Crystal & Space group & Theory & Remark & Result \\
\hline
tetragonal Fe$_2$Co$_3$ & I4/mmm & DFT (PBE) & - & cell volume V 113.7 Å³; number of atoms in the cell 10; volume per atom 11.37 Å³ \\
hexagonal Sc$_2$AlAs$_3$ & P$\bar{6}$m2 & DFT (PBEsol) & - & cell volume V (6 atoms) 118.4 Å³ \\
monoclinic LaVOSe$_2$ & C2/m & DFT (PBEsol) & - & cell volume V 370.2 Å³; number of atoms in the cell 20 \\
tetragonal Li$_3$MgV$_2$Pd$_{18}$ & I4mm & DFT (r2SCAN) & - & cell volume V 699.0 Å³; number of atoms in the cell 48 \\
Sr3CaPt2Pd & R3m & DFT (r2SCAN) & - & cell volume V (hexagonal axes) 572.8 Å³; number of atoms in the cell 21 \\
orthorhombic In$_2$Al$_2$AsSb$_3$ & Imm2 & PET-OMat-S (machine-learned potential) & - & cell volume V 416.1 Å³; number of formula units Z 2 \\
D022 TaPd$_3$ & - & DFT (r2SCAN) & - & cell volume V 121.4 Å³; number of atoms in the cell 8; volume per atom 15.18 Å³ \\
cubic Cs$_2$SrFeO$_6$ & Fm$\bar{3}$m & DFT (PBEsol) & not the ground state; doubtful & cell volume V (40 atoms) 654.6 Å³ \\